1. amorphous Si53La30Hf17 oxide: r2SCAN (remark: a learned potential made the glass) static dielectric constant 11.636
2. AlMnY$_3$S$_7$ [P6$_3$, hexagonal]: HSE06 electronic permittivity 6.24, refractive index 2.50, birefringence 0.036, reflectance below the gap 0.183, electronic polarisability 37.9 Å³ per formula unit